First-principles data

Crystal & Space group & System & Functional & Remark & Surface energy γ [J m⁻²] \\
\hline
BiInTe (01-13) & P-3m1, #164 & - & r2SCAN+rVV10 & - & 0.5 \\
KGa5SnAsP5 & P3m1 & (0001) surface & r2SCAN & may be polar & 0.6 \\
Ba2NiO4 (001) & I4/mmm, #139 & film thickness 19.3 Å & WC & doubtful: it includes the strain energy of another functional's geometry & 0.3 \\
(C2H6)(CH4)(HCl)2(PBrF2) & P-1 & (210) surface & r2SCAN+rVV10 & perhaps lowered by a distortion & 0.1 \\
Sb & Pm-3m & (110) surface, ending in half a plane of Sb over Sb & r2SCAN+rVV10 & - & 0.6 \\
TbCu3S3 (11-26) & R-3, #148 & - & r2SCAN & - & 0.5 \\
lithium azide (11-20) & R-3m, #166 & film thickness 9.7 Å & r2SCAN & - & 0.2 \\
chromium thiochloride (001) & Pmmn, #59 & - & r2SCAN+rVV10 & - & 0.1 \\
Hf9C8O2 (0001) & R-3m, #166 & - & PBEsol & - & 0.1 \\
Sc8ZrTi9B36 (10-11) & R-3m, #166 & - & r2SCAN & - & 3.5 \\
MnAl12 & Im-3 & (110) surface, ending in Al over 2 Al & r2SCAN & - & 1.3 \\
hafnon (hafnium orthosilicate) & - & (110) surface, terminated by 2 O over HfSi & r2SCAN & - & 1.5 \\